{"formula": "Rb2ErCl5 (rubidium erbium chloride)", "sg": "Pnma, no. 62", "xc": "PBE0", "remark": "4f levels left out", "DFT-PBE0 energy gap Eg [eV]": 7.01}